DFT results

* GdCu6O8I (Fm-3m): r²SCAN+U D_calc 6.56 g/cm³, energy above the convex hull of competing phases 44 meV atom⁻¹, total DOS at the Fermi energy 0.21 per eV per atom
* rhombohedral Pt3Zn4 (R-3m, rhombohedral): DFT (r2SCAN) D_calc 13.10 g/cm³, ⟨dNN⟩ 2.536 Å, cell parameter a 4.280 Å, cell length c 20.30 Å, d_avg (Pt site to first-shell neighbours) 2.736 Å
* monoclinic Sr2Mg2ZnCu3Si4 (Cm, monoclinic): DFT (PBEsol) D_calc 4.511 g/cm³, ⟨dNN⟩ 2.577 Å, cell parameter a 16.26 Å, lattice parameter b 4.152 Å, cell length c 7.201 Å, interaxial angle β in the conventional cell 116.2 degrees
* orthorhombic YScOSe2 (Pnma, orthorhombic): DFT (r2SCAN) D_calc 5.06 g/cm³, energy above the convex hull of competing phases 0 meV atom⁻¹, cohesive energy per atom 5.92 eV/atom
* Tb2FeCo2 (Immm): DFT (r2SCAN) D_calc 9.08 g/cm³, energy above the convex hull of competing phases 42 meV atom⁻¹, total DOS at the Fermi energy 0.64 per eV per atom
* orthorhombic Ba2AgO3 (Immm, orthorhombic): r²SCAN+rVV10 D_calc 6.65 g/cm³, energy above the convex hull of competing phases -46 meV atom⁻¹, cohesive energy per atom 4.78 eV/atom, total DOS at the Fermi energy 0.10 per eV per atom
* monoclinic Si2Sb2Te (P2_1/m, monoclinic): r²SCAN+rVV10 D_calc 4.81 g/cm³, energy above the convex hull of competing phases 66 meV atom⁻¹, cohesive energy per atom 3.53 eV/atom
* orthorhombic ordered LiIn0.5Al0.5 (Pmma, orthorhombic): DFT (r2SCAN) D_calc 3.64 g/cm³, energy above the convex hull of competing phases 11 meV atom⁻¹, cohesive energy per atom 2.56 eV/atom, total DOS at the Fermi energy 0.13 per eV per atom
* hexagonal Ba2O(O2) (P6_3/mmc, hexagonal): DFT (r2SCAN) D_calc 5.37 g/cm³, energy above the convex hull of competing phases 192 meV atom⁻¹, cohesive energy per atom 4.68 eV/atom
* amorphous Te51As36Ge13: a learned potential mass density ρm 5.190 g/cm³, atomic density (N) 30.798 atoms/nm³, mean coordination number 2.700
* orthorhombic HfMnB4 (Cmmm, orthorhombic): DFT (r2SCAN) D_calc 8.74 g/cm³, energy above the convex hull of competing phases 34 meV atom⁻¹, cohesive energy per atom 6.40 eV/atom, total DOS at the Fermi energy 0.24 per eV per atom
* monoclinic LiInI4 (P2_1/c, monoclinic): r²SCAN+rVV10 D_calc 4.61 g/cm³, energy above the convex hull of competing phases -1 meV atom⁻¹, cohesive energy per atom 2.55 eV/atom
* CaBi2Se4 (R-3m): r²SCAN+rVV10 D_calc 6.49 g/cm³, energy above the convex hull of competing phases 19 meV atom⁻¹, cohesive energy per atom 3.55 eV/atom
* monoclinic ordered AuGaSe1.5S0.5 (Pm, monoclinic): HSE06+D3 D_calc 6.628 g/cm³, ⟨dNN⟩ 2.370 Å, cell parameter a 4.792 Å, lattice parameter b 6.268 Å, cell length c 6.695 Å, interaxial angle β in the conventional cell 91.44 degrees
* ZnMn2Te4 (Fd-3m): DFT (r2SCAN) D_calc 5.94 g/cm³, energy above the convex hull of competing phases 45 meV atom⁻¹, cohesive energy per atom 2.89 eV/atom, total DOS at the Fermi energy 0.38 per eV per atom
* orthorhombic Gd3ScO6 (Cmc2_1, orthorhombic): DFT (r2SCAN) D_calc 7.24 g/cm³, energy above the convex hull of competing phases 58 meV atom⁻¹, cohesive energy per atom 7.01 eV/atom
* trigonal ZrW3O8 (P3m1, trigonal): r²SCAN+U D_calc 9.12 g/cm³
* trigonal Ni7Cu2 (P-31m, trigonal): DFT (r2SCAN) D_calc 9.28 g/cm³, energy above the convex hull of competing phases 39 meV atom⁻¹, cohesive energy per atom 4.45 eV/atom, total DOS at the Fermi energy 1.10 per eV per atom
* trigonal Ni6SnSb (P-3m1, trigonal), m/n superlattice, m = 2, n = 2: DFT (r2SCAN) D_calc 9.793 g/cm³, ⟨dNN⟩ 2.552 Å, cell parameter a 5.239 Å, cell length c 8.455 Å, average distance from Sn to its 12 nearest neighbors 2.628 Å, average distance from Sb to its 12 nearest neighbors 2.621 Å
* Au4Ge4BiSb3 (P3m1): DFT (r2SCAN) D_calc 10.25 g/cm³, ⟨dNN⟩ 2.691 Å, cell parameter a 7.883 Å, cell length c 4.975 Å, average distance from Bi to its 6 nearest neighbors 2.964 Å, average distance from Sb to its 6 nearest neighbors 2.901 Å
* rhombohedral CoNiSe3 (R-3, rhombohedral): DFT (r2SCAN) D_calc 6.960 g/cm³, ⟨dNN⟩ 2.362 Å, cell parameter a 6.059 Å, cell length c 15.96 Å, average of the 4 shortest interatomic distances from the Se site 2.401 Å
* chalcopyrite ZnGeP2 (I-42d, tetragonal): DFT (r2SCAN) D_calc 4.17 g/cm³, energy above the convex hull of competing phases -40 meV atom⁻¹, cohesive energy per atom 3.32 eV/atom [measured: density = 4.17 g/cm³ (chalcopyrite)]
* tetragonal Ca3Cr2O7 (I4/mmm, tetragonal): DFT (r2SCAN) (remark: not the ground state) D_calc 4.163 g/cm³, ⟨dNN⟩ 2.003 Å, cell parameter a 3.694 Å, cell length c 19.65 Å, average of the 6 shortest interatomic distances from the Cr site 1.880 Å
* trigonal KY2AgO4 (P-3m1, trigonal): DFT (r2SCAN) D_calc 4.97 g/cm³, energy above the convex hull of competing phases 5 meV atom⁻¹, cohesive energy per atom 5.66 eV/atom